Simulation summary

Q: What does r²SCAN+rVV10 give for Sc12Ni6Te in Im-3?
A: The magnetic moment is 0.00 μB/formula unit.

Q: What does rVV10 give for tetragonal Mn<sub>2</sub>SSe in P4mm?
A: The magnetic moment per formula unit is 0.00 μB.

Q: What does r2SCAN give for cubic PaLaBa<sub>2</sub>O<sub>6</sub> in Fm-3m?
A: The total magnetic moment is 0.00 μB per formula unit.

Q: What does r²SCAN+rVV10 give for Si(OH)4 in I41/a?
A: The magnetic moment is 0.00 μB per formula unit.

Q: What does r2SCAN give for YbPdAl2 in Cmcm?
A: The total spin moment is 0.00 μB per formula unit.

Q: What does MS1 give for cubic GaVF<sub>3</sub> in Pm-3m?
A: The total magnetic moment is 0.00 μB per formula unit.

Task: estimate the r²SCAN+U result for CuZn2MnInO5 in R3m.
Answer: magnetic moment 0.00 μB per formula unit

Q: What does r²SCAN+rVV10 give for CaAu2O4 in I41/a?
A: The magnetic moment per formula unit is 0.00 μB.

Task: estimate the r2SCAN result for cubic ZrSc<sub>3</sub>S<sub>4</sub> in Pm-3m.
Answer: total spin moment per formula unit 0.00 μB

Task: estimate the r2SCAN result for triclinic Ir<sub>2</sub>SrO<sub>5</sub> in P-1.
Answer: magnetic moment per formula unit 0.00 μB

Q: What does r²SCAN+rVV10 give for orthorhombic AuNa<sub>2</sub>As in Cmcm?
A: The total magnetic moment per formula unit is 0.00 μB.

Q: What does HSE06 give for monoclinic Cr<sub>2</sub>TiTe<sub>2</sub>S<sub>4</sub> in Cm (remark: another spin order may be lower)?
A: The net moment is 5.02 μB/formula unit.

Q: What does r2SCAN give for trigonal ZrScLa<sub>2</sub>N<sub>4</sub> in P-3m1?
A: The net magnetic moment is 0.00 μB per formula unit.

Task: estimate the r²SCAN+rVV10 result for trigonal VMgO<sub>2</sub> in P-3m1.
Answer: net moment per formula unit 0.00 μB

Task: estimate the HSE06+D3 result for ilmenite-type TlSbO<sub>3</sub>.
Answer: magnetic moment 0.00 μB per formula unit

Q: What does r²SCAN+rVV10 give for hexagonal PbPt?
A: The total magnetic moment is 0.00 μB per formula unit.

Task: estimate the r²SCAN+rVV10 result for monoclinic RuNbSe<sub>4</sub> in P2/m (remark: the magnetic order is undecided).
Answer: net moment 0.00 μB/formula unit

Task: estimate the r²SCAN+rVV10 result for monoclinic YAgK<sub>2</sub>Br<sub>6</sub> in P2<sub>1</sub>/c.
Answer: magnetic moment per formula unit 0.00 μB

Task: estimate the r²SCAN+rVV10 result for Li2Bi4Se7 in R-3m.
Answer: magnetic moment 0.00 μB/formula unit

Task: estimate the r2SCAN result for orthorhombic IrNiCr<sub>2</sub> in Pmm2.
Answer: total magnetic moment 0.00 μB per formula unit

Q: What does PBEsol give for tetragonal K<sub>5</sub>RbO<sub>3</sub> in P4/nmm?
A: The magnetic moment is 0.00 μB per formula unit.

Task: estimate the PBEsol+SOC result for rhombohedral VZnLa<sub>2</sub>O<sub>6</sub> in R-3 (remark: another spin order may be lower).
Answer: net moment 1.00 μB/formula unit

Q: What does r²SCAN+rVV10 give for tetragonal LiKTe in P4/nmm?
A: The magnetic moment per formula unit is 0.00 μB.

Task: estimate the r2SCAN result for Heusler CrRu<sub>2</sub>Ge.
Answer: total magnetic moment 0.00 μB per formula unit